Simulation summary

| Crystal | Symmetry | Theory | Result |
|---|---|---|---|
| Nb5C4N | C2/m | r2SCAN meta-GGA | unit cell volume 223.4 Å³; number of formula units Z 2; volume per atom 11.17 Å³ |
| Ba2As | P-3m1, trigonal | r2SCAN+rVV10 | unit cell volume (6 atoms) 317.6 Å³; volume per atom 52.93 Å³ |
| Nb5Zn | Cmmm, orthorhombic | MACE-MPA-0 (machine-learned potential) | unit cell volume (12 atoms) 209.3 Å³ |
| cuprous oxide (Cu2O) | Pn-3m, cubic | TPSS | unit cell volume 78.77 Å³; number of atoms in the cell 6 |